Simulation summary

Cu2YSi2 (I4/mmm) by r²SCAN → vib. entropy (50 K) 9.0 J/(mol K), vib. entropy (100 K) 39.0 J/(mol K), vib. entropy (200 K) 97.0 J/(mol K), vib. entropy (298 K) 139.5 J/(mol K), vib. entropy (600 K) 221.5 J/(mol K), vib. entropy (1000 K) 284.0 J/(mol K)
InSc2N3 (P21/m) by PET-OMAD-S (machine-learned potential) → lowest optical phonon frequency at Γ (imaginary shown as negative) 114.7 cm-1, coefficient of linear expansion at 300 K averaged over the three principal axes 9.540 10⁻⁶/K, macroscopic Grüneisen parameter at 300 K 1.913, heat capacity at 300 K under constant pressure 120.96 J/(mol K), S_298.15 113.58 J/(mol K)
Y4SiAs2S (P2/m) by r²SCAN → E above hull 35 meV per atom, E_coh 5.43 eV atom⁻¹, total density of states (TDOS) at EF 0.12 per eV per atom, unrenormalized Sommerfeld coefficient γ0 2.24 mJ/(mol K²), D_calc 4.89 g/cc
LaC2IO6 (C2/c) by r²SCAN → Cv(50 K) 43 J/(mol K), Cv(100 K) 95 J/(mol K), Cv(200 K) 138 J/(mol K), Cv(298 K) 164 J/(mol K), Cv(600 K) 209 J/(mol K), Cv(1000 K) 231 J/(mol K)
Pd2La5O12 (C2/m) by r²SCAN → Cv(50 K) 66 J/(mol K), Cv(100 K) 173 J/(mol K), Cv(200 K) 321 J/(mol K), Cv(298 K) 390 J/(mol K), Cv(600 K) 450 J/(mol K), Cv(1000 K) 466 J/(mol K)
Al2Ru3Sc2 (C2/m) by r²SCAN → E above hull 58 meV per atom, E_coh 5.49 eV atom⁻¹, total density of states (TDOS) at EF 0.22 per eV per atom, unrenormalized Sommerfeld coefficient γ0 3.57 mJ/(mol K²), D_calc 6.80 g/cc
ZnNi3Ca2Ge4 (P-4m2) by r²SCAN → E above hull 21 meV per atom, E_coh 4.01 eV atom⁻¹, total density of states (TDOS) at EF 0.43 per eV per atom, unrenormalized Sommerfeld coefficient γ0 10.2 mJ/(mol K²), D_calc 6.11 g/cc
Sc4HfAg3 (P4/mmm) by r²SCAN → E above hull 36 meV per atom, E_coh 4.06 eV atom⁻¹, total density of states (TDOS) at EF 0.89 per eV per atom, unrenormalized Sommerfeld coefficient γ0 16.88 mJ/(mol K²), D_calc 6.82 g/cc, formation energy with SOC -0.174 eV atom⁻¹
Fe2HfGe(110) (Fm-3m), 12.5 Å film by PBEsol+DMFT → coefficient of the T-linear term in the electronic heat capacity 14.708 mJ/(mol K²)
Fe2CaSiP, (100) slab, about 8 Å thick, with Sr for the outermost Ca by PBEsol+DMFT → coefficient of the T-linear term in the electronic heat capacity 45.780 mJ/(mol K²)
V2TiS5Te (P3m1) by PBEsol+DMFT → coefficient of the T-linear term in the electronic heat capacity 36.135 mJ/(mol K²)
Ta4N5 (I4/m) by r²SCAN, harmonic, at constant volume → r²SCAN-calculated harmonic lattice heat capacity Cv at 298 K 166.5 J/(mol K)